Simulation summary

Crystal  Functional  Remark  Harmonic Allen-Feldman heat conductivity at 300 K [W/mK]  Thermal diffusivity at 300 K [mm²/s]
melt-quenched amorphous Ge<sub>0.08</sub>Sb<sub>0.08</sub>Te<sub>0.84</sub>  r²SCAN+rVV10  a learned potential made the glass; this method failed its lab check; its conductivities tend to be low  0.136  0.120
amorphous As38Se36Te26  r²SCAN+rVV10  a learned potential made the glass; this method failed its lab check; its conductivities tend to be low  0.133  0.104
glassy TiO2-Bi2O3 (molar ratio 83:17)  r²SCAN+rVV10  a learned potential made the glass; this method failed its lab check; its conductivities tend to be low  0.897  0.365
melt-quenched amorphous Sn<sub>0.52</sub>In<sub>0.38</sub>Zn<sub>0.1</sub>O<sub>1.71</sub>  r²SCAN+rVV10  a learned potential made the glass; this method failed its lab check; its conductivities tend to be low  0.813  0.327
melt-quenched amorphous B-N-Si-H (31 at.% N, 17 at.% Si and 15 at.% H, balance B, mass density 2.636 g cm⁻³)  r²SCAN+rVV10  a learned potential made the glass; this method failed its lab check; its conductivities tend to be low  1.21  0.535
glassy Al0.51Mg0.29Y0.2O0.94N0.28  r²SCAN+rVV10  a learned potential made the glass; this method failed its lab check; its conductivities tend to be low  1.12  0.477
melt-quenched amorphous Zr<sub>0.81</sub>Ti<sub>0.19</sub>O<sub>2</sub>  r²SCAN+rVV10  a learned potential made the glass; this method failed its lab check; its conductivities tend to be low  1.07  0.418
melt-quenched amorphous La–Sc–O (20 at.% La, 20 at.% Sc and 60 at.% O)  r²SCAN+rVV10  a learned potential made the glass; this method failed its lab check; its conductivities tend to be low  0.843  0.365
amorphous In2O3  r²SCAN+rVV10  a learned potential made the glass; this method failed its lab check; its conductivities tend to be low  0.802  0.326
amorphous Al50Hf50 oxynitride with 50% N  r²SCAN+rVV10  a learned potential made the glass; this method failed its lab check; its conductivities tend to be low  0.747  0.319
melt-quenched amorphous Ge<sub>0.31</sub>Sb<sub>0.07</sub>Te<sub>0.32</sub>Se<sub>0.3</sub>  r²SCAN+rVV10  a learned potential made the glass; this method failed its lab check; its conductivities tend to be low  0.144  0.115
melt-quenched amorphous Zn<sub>0.46</sub>Ga<sub>0.32</sub>Sn<sub>0.22</sub>O<sub>1.38</sub>  r²SCAN+rVV10  a learned potential made the glass; this method failed its lab check; its conductivities tend to be low  0.824  0.312
glassy Bi2O3-Ta2O5-ZrO2 (molar ratio 31.5:29.8:38.7)  r²SCAN+rVV10  a learned potential made the glass; this method failed its lab check; its conductivities tend to be low  0.660  0.295
melt-quenched amorphous silicon-carbon (20 at.% Si and 80 at.% C, mass density 3.101 g cm⁻³)  r²SCAN+rVV10  a learned potential made the glass; the glass is under strong stress; this method failed its lab check; its conductivities tend to be low  1.44  0.659
melt-quenched amorphous In<sub>0.36</sub>Zn<sub>0.36</sub>Sn<sub>0.28</sub>O<sub>1.46</sub>  r²SCAN+rVV10  a learned potential made the glass; this method failed its lab check; its conductivities tend to be low  0.777  0.306
melt-quenched amorphous Sb<sub>0.34</sub>Se<sub>0.66</sub>  r²SCAN+rVV10  this method failed its lab check; its conductivities tend to be low  0.169  0.127